Q: What does r²SCAN+rVV10 give for Ag₂BaS₂(0001) (P3̄m1)/lanthanum oxide (0001) (P3̄m1)?
A: The work of separation is 0.665 J/m², the shortest interatomic distance across the interface is 2.40 Å and the interfacial dipole energy is 0.416 eV.

Q: What does MVS give for FeCo₂Pt (P4mm)?
A: The electronic DOS in a window of about ±0.2 eV centered on the Fermi energy is 0.831 states/eV per atom, the average Fermi velocity is 3.342 10⁵ m/s, the spin polarisation near the Fermi level is -68.65 % and the highest spin magnetic moment among all atomic sites is 3.087 μ_B.

Q: What does HSE06 with spin–orbit coupling give for a cadmium telluride/HgₓMg₁₋ₓTe (x = 0.5) heterostructure grown on CdTe(001)?
A: The electron barrier from CdTe into Hg₀.₅Mg₀.₅Te is -0.151 eV, the hole barrier from CdTe into Hg₀.₅Mg₀.₅Te is 0.049 eV, the calculated energy gap of CdTe is 1.266 eV and the calculated energy gap of Hg₀.₅Mg₀.₅Te is 1.164 eV.

Task: estimate the DFT (r2SCAN) result for MgZnTi2O6 (R3).
Answer: Δa/a0 in percent at a ΔV/V0 of 1% 0.27 and linear strain along c (%) per 1% increase in volume 0.46

Task: estimate the DFT (r2SCAN) result for NbNi₅Cu₂ (I4/mmm).
Answer: E_form 0.06 eV/atom

Task: estimate the DFT (r2SCAN) result for AgGaS2 (Pna21).
Answer: effective hole mass parallel to a 0.52 m_e, effective mass of holes in the c direction 2.2 m_e and hole mass along the b-axis 2.2 m_e

Q: What does r²SCAN+rVV10 give for a self-trapped hole in MgMoTeO₆ (P2₁2₁2)?
A: The self-trapping energy EST is 0.55 eV, the trap level above the valence band edge is 1.45 eV, the lattice distortion energy is 0.90 eV and the barrier height for site-to-site hopping is 0.15 eV.

Task: estimate the r²SCAN+U+rVV10 result for Cs₃NiCl₅ (C2/m) (remark: has imaginary modes; without LO-TO splitting).
Answer: highest-frequency Γ mode without LO–TO splitting 313 1/cm